{"formula": "MnB₂O₄", "sg": "C2/c", "xc": "r2SCAN+U", "vibrational entropy at 50 K [J/(mol K)]": 3.5, "vibrational entropy at 100 K [J/(mol K)]": 15.4, "vibrational entropy at 200 K [J/(mol K)]": 47.6, "vibrational entropy at 298 K [J/(mol K)]": 80.5, "vibrational entropy at 600 K [J/(mol K)]": 165.2, "vibrational entropy at 1000 K [J/(mol K)]": 244.3}
{"formula": "ScHf₂Fe₉", "sg": "R3̄m", "xc": "PBEsol+DMFT", "Sommerfeld coefficient [mJ/(mol K²)]": 161.5}
{"formula": "Cs₃Fe₂Cl₈", "sg": "C2/m", "xc": "r2SCAN+U+rVV10", "E above hull [meV/atom]": 48, "D(EF) [per eV per atom]": 0.76, "Sommerfeld constant without mass enhancement [mJ/(mol K²)]": 23.1, "theoretical density [g/cm³]": 3.16}
{"formula": "LaYPd₂Ga₂", "sg": "P3̄m1", "xc": "DFT-r2SCAN", "E above hull [meV/atom]": 32, "cohesive energy per atom [eV/atom]": 4.54, "D(EF) [per eV per atom]": 0.82, "Sommerfeld constant without mass enhancement [mJ/(mol K²)]": 11.64, "theoretical density [g/cm³]": 7.52}
{"formula": "LiRuF₆", "sg": "R3̄", "xc": "DFT-r2SCAN", "vibrational entropy at 50 K [J/(mol K)]": 16.8, "vibrational entropy at 100 K [J/(mol K)]": 53.6, "vibrational entropy at 200 K [J/(mol K)]": 125.6, "vibrational entropy at 298 K [J/(mol K)]": 184.8, "vibrational entropy at 600 K [J/(mol K)]": 307.2, "vibrational entropy at 1000 K [J/(mol K)]": 404.8}
{"formula": "Nb7Mn6", "sg": "R-3m", "xc": "DFT-r2SCAN", "cohesive energy per atom [eV/atom]": 4.97, "D(EF) [per eV per atom]": 0.95, "Sommerfeld constant without mass enhancement [mJ/(mol K²)]": 29.2, "theoretical density [g/cm³]": 7.98}
{"formula": "Zr4CP2N", "sg": "P-3m1", "xc": "DFT-r2SCAN", "E above hull [meV/atom]": 96, "cohesive energy per atom [eV/atom]": 6.69, "D(EF) [per eV per atom]": 0.38, "Sommerfeld constant without mass enhancement [mJ/(mol K²)]": 7.12, "theoretical density [g/cm³]": 6.06}
{"formula": "Mg₂Pd₅ZnSi₂", "sg": "P4/mbm", "xc": "DFT-r2SCAN", "E above hull [meV/atom]": 70, "cohesive energy per atom [eV/atom]": 4.07, "D(EF) [per eV per atom]": 0.40, "Sommerfeld constant without mass enhancement [mJ/(mol K²)]": 9.5, "theoretical density [g/cm³]": 7.55}
{"formula": "Ti₄WC₄N", "sg": "R3̄m", "xc": "PBEsol+DMFT", "Sommerfeld coefficient [mJ/(mol K²)]": 9.94}
{"formula": "Ga₂RuO₆", "sg": "Pbcn", "xc": "PET-OMat, harmonic, at constant volume, on a structure that the potential relaxed and DFT didn't", "harmonic heat capacity at 298 K by a learned potential [J/(mol K)]": 171.9}
{"formula": "MgNi₂P₂", "sg": "I4/mmm", "xc": "PBEsol+DMFT", "Sommerfeld coefficient [mJ/(mol K²)]": 5.475}
{"formula": "Ca₂NiAu₃Ga₄", "sg": "P4̄m2", "xc": "PBEsol+DMFT", "Sommerfeld coefficient [mJ/(mol K²)]": 11.81}